Computed values

Crystal & Symmetry & Theory & Result \\
\hline
monoclinic PbCdInCl5 & No. 15 & r²SCAN+rVV10 & 6s-projected electron count per Pb site in the occupied bands 2.0; centroid of the occupied Pb 6s PDOS (E_VBM = 0) -6.27 eV; 6p-projected electron count per Pb site in the occupied bands 1.2; 4d-projected electron count per Cd site in the occupied bands 10; centroid of the occupied Cd 4d PDOS (E_VBM = 0) -7.65 eV; 5s-projected electron count per In site in the occupied bands 2.0 \\
monoclinic Cs2Li2PaS4 & No. 12 & r²SCAN+rVV10 & 5p-projected electron count per Cs site in the occupied bands 5.9; centroid of the occupied Cs 5p PDOS (E_VBM = 0) -9.81 eV; 6d-projected electron count per Pa site in the occupied bands 2.4; 5f-projected electron count per Pa site in the occupied bands 1.8; centroid of the occupied Pa 5f PDOS (E_VBM = 0) -1.22 eV; 3p-projected electron count per S site in the occupied bands 4.9 \\
cubic ZnInBi & No. 216 & r²SCAN+rVV10 & 3d-projected electron count per Zn site in the occupied bands 10; centre of gravity of the occupied Zn 3d states with respect to the Fermi energy -7.87 eV; 5s-projected electron count per In site in the occupied bands 1.7; centre of gravity of the occupied In 5s states with respect to the Fermi energy -4.81 eV; 5p-projected electron count per In site in the occupied bands 2.0; 6s-projected electron count per Bi site in the occupied bands 1.8 \\
ScPdGe & P-62m & r²SCAN & 3d-projected electron count per Sc site in the occupied bands 1.8; centre of gravity of the occupied Sc 3d states with respect to the Fermi energy -2.12 eV; 4d-projected electron count per Pd site in the occupied bands 9.2; centre of gravity of the occupied Pd 4d states with respect to the Fermi energy -3.63 eV; 4s-projected electron count per Ge site in the occupied bands 1.4; centre of gravity of the occupied Ge 4s states with respect to the Fermi energy -9.10 eV \\
orthorhombic Ba2Pd5Ga3 & No. 72 & r²SCAN & 4p-projected electron count per Ga site in the occupied bands 2.1; centre of gravity of the occupied Ga 4p states with respect to the Fermi energy -2.78 eV \\
tetragonal V5W4Pd & No. 123 & r²SCAN & 3d-projected electron count per V site in the occupied bands 3.9; centre of gravity of the occupied V 3d states with respect to the Fermi energy -1.77 eV; 5d-projected electron count per W site in the occupied bands 5.1; centre of gravity of the occupied W 5d states with respect to the Fermi energy -2.30 eV; 4d-projected electron count per Pd site in the occupied bands 9.2; centre of gravity of the occupied Pd 4d states with respect to the Fermi energy -3.96 eV \\
Ta2GaC MAX phase & - & r²SCAN & 2p-projected electron count per C site in the occupied bands 3.2; centre of gravity of the occupied C 2p states with respect to the Fermi energy -5.42 eV \\
orthorhombic TiRu6Ga5 & No. 65 & r²SCAN & 4p-projected electron count per Ga site in the occupied bands 2.1; centre of gravity of the occupied Ga 4p states with respect to the Fermi energy -3.76 eV \\
monoclinic Ca3Ni4Si2 & No. 12 & r²SCAN & 3d-projected electron count per Ni site in the occupied bands 9.0; centre of gravity of the occupied Ni 3d states with respect to the Fermi energy -1.94 eV; 3p-projected electron count per Si site in the occupied bands 3.6; centre of gravity of the occupied Si 3p states with respect to the Fermi energy -3.37 eV \\
trigonal CaLaZn2Si2 & No. 164 & r²SCAN & 3p-projected electron count per Si site in the occupied bands 3.9; centre of gravity of the occupied Si 3p states with respect to the Fermi energy -2.34 eV \\
triclinic C9H10ClFO2S & No. 2 & r²SCAN+rVV10 & 3p-projected electron count per S site in the occupied bands 2.8; centroid of the occupied S 3p PDOS (E_VBM = 0) -4.70 eV; 3p-projected electron count per Cl site in the occupied bands 5.1; centroid of the occupied Cl 3p PDOS (E_VBM = 0) -2.52 eV; 2p-projected electron count per F site in the occupied bands 5.3; centroid of the occupied F 2p PDOS (E_VBM = 0) -5.84 eV \\
C14H6CaCuN2O8 & P21/c & r²SCAN+rVV10 & 3d-projected electron count per Cu site in the occupied bands 9.3; centroid of the occupied Cu 3d PDOS (E_VBM = 0) -2.35 eV; 2p-projected electron count per C site in the occupied bands 2.4; centroid of the occupied C 2p PDOS (E_VBM = 0) -5.65 eV; 2p-projected electron count per O site in the occupied bands 4.7; centroid of the occupied O 2p PDOS (E_VBM = 0) -3.49 eV \\
monoclinic Hf3Ni7As4 & No. 12 & r²SCAN & 5d-projected electron count per Hf site in the occupied bands 3.2; centre of gravity of the occupied Hf 5d states with respect to the Fermi energy -3.37 eV; 3d-projected electron count per Ni site in the occupied bands 8.9; centre of gravity of the occupied Ni 3d states with respect to the Fermi energy -2.29 eV; 4s-projected electron count per As site in the occupied bands 1.5; centre of gravity of the occupied As 4s states with respect to the Fermi energy -12.97 eV \\
monoclinic Ba3Cu2Ag4 & No. 12 & r²SCAN & 5p-projected electron count per Ba site in the occupied bands 6.0; centre of gravity of the occupied Ba 5p states with respect to the Fermi energy -14.16 eV; 3d-projected electron count per Cu site in the occupied bands 9.9; centre of gravity of the occupied Cu 3d states with respect to the Fermi energy -2.62 eV; 4d-projected electron count per Ag site in the occupied bands 9.9; centre of gravity of the occupied Ag 4d states with respect to the Fermi energy -5.09 eV \\
BaIr2Cu & R3m & r²SCAN & 5p-projected electron count per Ba site in the occupied bands 6.0; centre of gravity of the occupied Ba 5p states with respect to the Fermi energy -13.67 eV; 5d-projected electron count per Ir site in the occupied bands 8.1; centre of gravity of the occupied Ir 5d states with respect to the Fermi energy -3.03 eV; 3d-projected electron count per Cu site in the occupied bands 9.7; centre of gravity of the occupied Cu 3d states with respect to the Fermi energy -2.98 eV \\
trigonal BaSb(PO4)2 & No. 147 & r²SCAN & 3p-projected electron count per P site in the occupied bands 1.0; centroid of the occupied P 3p PDOS (E_VBM = 0) -7.01 eV; 2p-projected electron count per O site in the occupied bands 5.0; centroid of the occupied O 2p PDOS (E_VBM = 0) -4.81 eV \\